Computed values

compound, symmetry, theory, result
ordered Hf0.75Zr0.25C, "Pm-3m, #221", PBE+rVV10L, cell volume (8 atoms) 100.8 Å³
Ga2SeS, "R3m, #160", PBE+D3(BJ), cell volume (hexagonal axes) 277.2 Å³; number of formula units Z 3
HfZr2NiRu2, "I4mm, #107", SevenNet-l3i5 (machine-learned potential), cell volume 413.4 Å³; number of formula units Z 4; volume per atom 17.22 Å³
Ag2CuTi, P3m1, PBEsol, cell volume (4 atoms) 61.49 Å³
ordered CdGe0.5Sn1.5Se3, "C2/m, #12", HISS, cell volume 595.1 Å³; number of atoms in the cell 24; volume per atom 24.80 Å³
rock-salt BaO, Fm-3m, LDA, cell volume (Z = 4) 162.3 Å³; volume per atom 20.28 Å³
Co2Al5, "P63/mmc, #194", revTPSS, cell volume (28 atoms) 376.3 Å³; volume per atom 13.44 Å³
Cu2HgSnTe4, I-42m, r²SCAN, cell volume 483.8 Å³; number of formula units Z 2